Computed values

[DFT (r2SCAN)] Fe4 Mo1 (I4/m, #87): conventional cell volume (10 atoms) = 123.6 Å³
[PW91] Br1 Cl1 H2 Sr2 (P4mm, #99): cell volume = 126.4 Å³, number of formula units Z = 1, volume per atom = 21.07 Å³
[SevenNet-l3i5 (machine-learned potential)] ordered Ga0.4Al0.6 (C2/m, #12): unit cell volume = 173.8 Å³, number of atoms in the cell = 10, volume per atom = 17.38 Å³
[hybrid DFT (HSE06)] Li3 O4 Ta1 (I-43m, #217): unit cell volume = 594.6 Å³, number of atoms in the cell = 64